monoclinic AgRb2S8U3 (Cm, #8) by r2SCAN+rVV10 -> N_v at 300 K 1.2e+20 cm⁻³, VB1–VB2 splitting in the spin channel of the VBM 0.08 eV, depth of the opposite-spin valence-band top below the VBM 0.62 eV
triclinic K2Mn3O7 (P-1, #2) by r2SCAN+U -> N_v at 300 K 7.3e+20 cm⁻³, VB1–VB2 splitting in the spin channel of the VBM 0.00 eV, depth of the opposite-spin valence-band top below the VBM 0.53 eV
monoclinic K2NpPuS4 (P2/m, #10) by r2SCAN+rVV10 -> N_v at 300 K 4.4e+19 cm⁻³, VB1–VB2 splitting in the spin channel of the VBM 0.33 eV, depth of the opposite-spin valence-band top below the VBM 2.30 eV
hexagonal CoMn3O8 (P63mc, #186) by r2SCAN+U -> N_v at 300 K 5.7e+20 cm⁻³, VB1–VB2 splitting in the spin channel of the VBM 0.00 eV, depth of the opposite-spin valence-band top below the VBM 0.59 eV
NaPuSiS4 (P-1) by r²SCAN -> N_v at 300 K 8.3e+20 cm⁻³, VB1–VB2 splitting in the spin channel of the VBM 0.00 eV, depth of the opposite-spin valence-band top below the VBM 1.13 eV
monoclinic C8H16Br2CuN8O2 (P21/c, #14) by r2SCAN+rVV10 -> N_v at 300 K 1.5e+20 cm⁻³, VB1–VB2 splitting in the spin channel of the VBM 0.00 eV, depth of the opposite-spin valence-band top below the VBM 0.33 eV
Mg30CrVO32 (P4/mmm) by r2SCAN+U -> N_v at 300 K 5.9e+20 cm⁻³, VB1–VB2 splitting in the spin channel of the VBM 1.74 eV, depth of the opposite-spin valence-band top below the VBM 0.92 eV
monoclinic Br5KLiNp (C2/c, #15) by r2SCAN+rVV10 -> N_v at 300 K 2.2e+20 cm⁻³, VB1–VB2 splitting in the spin channel of the VBM 0.00 eV, depth of the opposite-spin valence-band top below the VBM 2.11 eV
triclinic C16H20Cl2FeMnN6O2 (P-1, #2) by r2SCAN+rVV10 -> N_v at 300 K 5.8e+20 cm⁻³, VB1–VB2 splitting in the spin channel of the VBM 0.15 eV, depth of the opposite-spin valence-band top below the VBM 0.30 eV
SrNiTi(PO4)3 (R3) by r2SCAN+U -> N_v at 300 K 4e+20 cm⁻³, VB1–VB2 splitting in the spin channel of the VBM 0.00 eV, depth of the opposite-spin valence-band top below the VBM 0.21 eV
Na2VF6 (C2/m) by r2SCAN+U -> N_v at 300 K 4.7e+20 cm⁻³, VB1–VB2 splitting in the spin channel of the VBM 2.64 eV, depth of the opposite-spin valence-band top below the VBM 2.73 eV
KCaCrCl6 (P-31c) by r2SCAN+U+rVV10 -> N_v at 300 K 6.8e+20 cm⁻³, VB1–VB2 splitting in the spin channel of the VBM 0.00 eV, depth of the opposite-spin valence-band top below the VBM 0.27 eV
Ni2MnSbO6 (P1) by r2SCAN+U -> N_v at 300 K 9.8e+19 cm⁻³, VB1–VB2 splitting in the spin channel of the VBM 0.45 eV, depth of the opposite-spin valence-band top below the VBM 0.47 eV
monoclinic F5MnYb (C2/c, #15) by r2SCAN+U -> N_v at 300 K 2.3e+20 cm⁻³, VB1–VB2 splitting in the spin channel of the VBM 0.30 eV, depth of the opposite-spin valence-band top below the VBM 1.56 eV
CuAm2(SO4)2(TeO3)2 (P-1) by r²SCAN -> N_v at 300 K 8.2e+20 cm⁻³, VB1–VB2 splitting in the spin channel of the VBM 0.05 eV, depth of the opposite-spin valence-band top below the VBM 0.86 eV
monoclinic C16H16CuN2S4 (P21/c, #14) by r2SCAN+rVV10 -> N_v at 300 K 5.5e+20 cm⁻³, VB1–VB2 splitting in the spin channel of the VBM 0.00 eV, depth of the opposite-spin valence-band top below the VBM 1.26 eV